Computed values

compound & symmetry & method & result \\
\hline
YRh$_{2}$Ga$_{2}$ & Fmmm & hybrid DFT (HSE06) & conventional cell volume (Z = 4) 353.5 Å³ \\
Cs8K4La4H3F21 & P-1 & DFT (r2SCAN) & unit cell volume 1831 Å³; number of atoms in the cell 80 \\
BaCrBeP2 & I-4m2 & DFT (r2SCAN) & conventional cell volume 197.0 Å³; number of atoms in the cell 10; volume per atom 19.70 Å³ \\
SnGe3S2TeSe & Cm & MACE-MPA-0 (machine-learned potential) & unit cell volume 795.2 Å³; number of atoms in the cell 32; volume per atom 24.85 Å³ \\
ZnPtF6 & R-3 & PET-OMat-S (machine-learned potential) & unit cell volume (hexagonal axes, 24 atoms) 317.6 Å³ \\
KBiHf$_{2}$O$_{6}$ & P4mm & hybrid DFT (HSE06) & unit-cell volume (10 atoms) 143.0 Å³; volume per atom 14.30 Å³ \\
Sr2DyCu2GaO7 & Ima2 & DFT (r2SCAN) & unit-cell volume 670.3 Å³; number of atoms in the cell 52; volume per atom 12.89 Å³ \\
cubic antiperovskite Ca$_{3}$GeO & Pm-3m & r²SCAN-L & unit cell volume 103.4 Å³; number of formula units Z 1 \\